{"formula": "C8H16N2NiS2", "sg": "C2/c", "xc": "r2SCAN+rVV10", "EFG tensor eigenvalue Vzz for N [×10²¹ V/m²]": -6.37, "nitrogen electric field gradient (EFG) asymmetry parameter": 0.01, "N quadrupolar coupling constant CQ (absolute value) [MHz]": 3.15, "highest nuclear quadrupole resonance frequency of nitrogen [MHz]": 2.37, "EFG tensor eigenvalue Vzz for Ni [×10²¹ V/m²]": -14.9, "nickel electric field gradient (EFG) asymmetry parameter": 0.13}
{"formula": "orthorhombic K2NaAlSb2", "sg": "#72", "xc": "r2SCAN+rVV10", "EFG tensor eigenvalue Vzz for K [×10²¹ V/m²]": -1.08, "potassium electric field gradient (EFG) asymmetry parameter": 0.03, "K quadrupolar coupling constant CQ (absolute value) [MHz]": 1.58, "highest nuclear quadrupole resonance frequency of potassium [MHz]": 0.788, "EFG tensor eigenvalue Vzz for Na [×10²¹ V/m²]": 0.74, "sodium electric field gradient (EFG) asymmetry parameter": 0.24}